Computed values

We ran hybrid DFT (HSE06) on a H interstitial in monoclinic gallium sesquiselenide and found that its transition level above valence band (+1/-1) is 1.62 eV and its transition level below conduction band (+1/-1) is 0.49 eV.